Computed values

When wurtzite-derived beryllium silicon nitride (BeSiN2) is calculated with r2SCAN, harmonic, at constant volume, the isochoric heat capacity at 298 K from r2SCAN harmonic lattice dynamics is 50.0 J/(mol K).

When Sc₆Sn₅ [Ibam, orthorhombic] is calculated with r2SCAN, the energy above the ground-state hull is 0.0 meV per atom, the cohesive energy E_c is 4.41 eV atom⁻¹, the N(E_F) is 0.66 per eV per atom, the bare Sommerfeld coefficient is 17.1 mJ/(mol K²), the calculated density is 5.58 g/cc and the SOC-corrected formation energy is -0.730 eV atom⁻¹.

We ran r2SCAN on Ba₃Ga₂N₄ [Pnna, orthorhombic] and found that its C_V,m at 50 K is 58.5 J/(mol K), its C_V,m at 100 K is 108.9 J/(mol K), its C_V,m at 200 K is 164.7 J/(mol K), its C_V,m at 298 K is 190.8 J/(mol K), its C_V,m at 600 K is 214.2 J/(mol K) and its C_V,m at 1000 K is 220.5 J/(mol K).

When cesium hexachloroplumbate(IV) (Cs₂PbCl₆) [Fm-3m, cubic] is calculated with r2SCAN+rVV10, the C_V,m at 50 K is 108.0 J/(mol K), the C_V,m at 100 K is 168.3 J/(mol K), the C_V,m at 200 K is 206.1 J/(mol K), the C_V,m at 298 K is 215.1 J/(mol K), the C_V,m at 600 K is 222.3 J/(mol K) and the C_V,m at 1000 K is 223.2 J/(mol K).

We ran r2SCAN on SrNiSnGe2 [I4mm] and found that its energy above the ground-state hull is 51 meV per atom, its cohesive energy E_c is 3.91 eV atom⁻¹, its N(E_F) is 0.38 per eV per atom, its bare Sommerfeld coefficient is 4.45 mJ/(mol K²), its calculated density is 6.52 g/cc and its SOC-corrected formation energy is -0.415 eV atom⁻¹.

We ran PET-MAD, harmonic, on a structure that the potential relaxed and DFT didn't on PtIn2GeS5 [P-1] and found that its MLIP ratio of the top to the bottom of the first phonon gap (1 if gapless) is 1.02, its zero-point energy from a machine-learned potential is 37.7 meV per atom and its vibrational entropy at 298 K from a machine-learning potential is 276.3 J/(mol K).

When MoRu₃ [P-6m2, hexagonal] is calculated with r2SCAN, quasi-harmonic to first order, at constant pressure, with the electrons' part, if any, the C_p(300 K) from r2SCAN is 98.0 J/(mol K).

When TaRu5Ga4 [P4/mmm] is calculated with r2SCAN, the energy above the ground-state hull is 57 meV per atom, the cohesive energy E_c is 5.50 eV atom⁻¹, the N(E_F) is 0.55 per eV per atom, the bare Sommerfeld coefficient is 12.9 mJ/(mol K²), the calculated density is 11.46 g/cc and the SOC-corrected formation energy is -0.421 eV atom⁻¹.

We ran r2SCAN on ZrPd₅Ge [P4/mmm, tetragonal] and found that its energy above the ground-state hull is 0.0 meV per atom, its cohesive energy E_c is 5.01 eV atom⁻¹, its N(E_F) is 0.25 per eV per atom, its bare Sommerfeld coefficient is 4.13 mJ/(mol K²) and its calculated density is 10.23 g/cc.

We ran r2SCAN on Sm₂Zn₆Ge₃ [P-62m, hexagonal] and found that its energy above the ground-state hull is 0.0 meV per atom, its N(E_F) is 0.13 per eV per atom, its bare Sommerfeld coefficient is 3.4 mJ/(mol K²) and its calculated density is 7.56 g/cc.

We ran PBEsol+DMFT on Ti₂Zr₂O [P4/mmm, tetragonal] and found that its Sommerfeld coefficient γ is 15.985 mJ/(mol K²).

We ran r2SCAN on Li₄MnNp₃Se₈ [R-3m, rhombohedral] and found that its energy above the ground-state hull is 13 meV per atom, its cohesive energy E_c is 4.25 eV atom⁻¹, its N(E_F) is 0.17 per eV per atom, its bare Sommerfeld coefficient is 6.2 mJ/(mol K²), its calculated density is 6.37 g/cc and its SOC-corrected formation energy is -1.549 eV atom⁻¹.